{"compound": "AlCrFeHf", "space_group": "F-43m", "system": "Ni(Fe), site fraction 1/8", "method": "r2SCAN", "remark": "doubtful", "lattice constant a [Å]": 6.181, "mean distance from the doped site to its 8 nearest neighbours [Å]": 2.678, "change in volume per atom [%]": 0.383}
{"compound": "CMo2NTa2", "space_group": "Imm2", "method": "r2SCAN", "lattice constant a [Å]": 4.337, "lattice constant b [Å]": 4.362, "lattice constant c [Å]": 8.079, "density [g/cm³]": 12.60, "mean distance to the nearest neighbour [Å]": 2.111}
{"compound": "BaCaInZn", "space_group": "F-43m", "system": "Na(Ca), site fraction 1/8", "method": "r2SCAN", "lattice constant a [Å]": 7.982, "mean distance from the doped site to its 8 nearest neighbours [Å]": 3.511, "change in volume per atom [%]": -0.013}
{"compound": "Ag5Cu3", "space_group": "P4/mmm", "system": "ε_[110] = -0.75%, uniaxial", "method": "r2SCAN", "lattice constant a [Å]": 2.858, "lattice constant c [Å]": 14.78, "density [g/cm³]": 10.04, "mean distance to the nearest neighbour [Å]": 2.665, "shortest distance from Ag to its first shell of neighbours [Å]": 2.690, "longest distance from Ag to its first shell of neighbours [Å]": 3.184}